crystal, symmetry, functional, result
PdRhTe, Pnma, r²SCAN, elastic constant C44 34.0 GPa; elastic constant C55 40.2 GPa; elastic constant C66 24.8 GPa
Ca₂CuSr, Cmcm, r²SCAN, elastic constant C44 0.4 GPa; elastic constant C55 13.5 GPa; elastic constant C66 11.0 GPa
O₄RhRu, P2₁/c, r²SCAN, elastic constant C44 151 GPa; elastic constant C55 125 GPa; elastic constant C66 187 GPa; elastic constant C15 56.8 GPa; elastic constant C25 -30.3 GPa; elastic constant C35 62.4 GPa
CuPd₂Pt, Cmmm, r²SCAN, elastic constant C44 96.0 GPa; elastic constant C55 45.7 GPa; elastic constant C66 92.3 GPa
P₂S₆Zn, C2/c, r²SCAN, elastic constant C44 22.8 GPa; elastic constant C55 23.1 GPa; elastic constant C66 30.2 GPa; elastic constant C15 9.6 GPa; elastic constant C25 1.7 GPa; elastic constant C35 -2.4 GPa
ordered Hg₀.₅Zn₀.₅S, Cm, r²SCAN, elastic constant C11 112 GPa; elastic constant C12 40.3 GPa; elastic constant C13 51.2 GPa; elastic constant C22 101 GPa; elastic constant C23 55.2 GPa; elastic constant C33 102 GPa
AlGaSc₃, Cmcm, r²SCAN, elastic constant C44 83.8 GPa; elastic constant C55 22.5 GPa; elastic constant C66 83.2 GPa
Ir₂Mn, Pnma, r²SCAN, elastic constant C44 88.2 GPa; elastic constant C55 147 GPa; elastic constant C66 113 GPa
Sr2MgZn2Sn2(PO4)4, P1, r²SCAN, elastic constant C24 4.5 GPa; elastic constant C25 -0.8 GPa; elastic constant C26 -5.6 GPa; elastic constant C34 -6.5 GPa; elastic constant C35 5.2 GPa; elastic constant C36 -3.5 GPa
Mo₃Si₃W₂, Ibam, r²SCAN, elastic constant C44 118 GPa; elastic constant C55 115 GPa; elastic constant C66 155 GPa
InSnY, Cmcm, r²SCAN, elastic constant C11 109 GPa; elastic constant C12 31.2 GPa; elastic constant C13 63.7 GPa; elastic constant C22 91.9 GPa; elastic constant C23 27.5 GPa; elastic constant C33 112 GPa
Ag₂BaSSe₃V, P1, r2SCAN+rVV10, elastic constant C45 0.5 GPa; elastic constant C46 -1.5 GPa; elastic constant C56 2.1 GPa
CrF₆In₃, R-3, r2SCAN+U, elastic constant C11 47.4 GPa; elastic constant C12 17.8 GPa; elastic constant C13 13.8 GPa; elastic constant C33 42.1 GPa; elastic constant C44 4.7 GPa; elastic constant C14 1.7 GPa
Li2La2Si3, Cmcm, r²SCAN, elastic constant C11 128 GPa; elastic constant C12 34.8 GPa; elastic constant C13 44.7 GPa; elastic constant C22 145 GPa; elastic constant C23 24.9 GPa; elastic constant C33 112 GPa
CaIn₄Rh₂Y, Amm2, r²SCAN, elastic constant C11 104 GPa; elastic constant C12 89.4 GPa; elastic constant C13 64.2 GPa; elastic constant C22 116 GPa; elastic constant C23 63.9 GPa; elastic constant C33 111 GPa
InP₉Sr₁₁, Iba2, r2SCAN+rVV10, elastic constant C44 33.3 GPa; elastic constant C55 32.1 GPa; elastic constant C66 32.2 GPa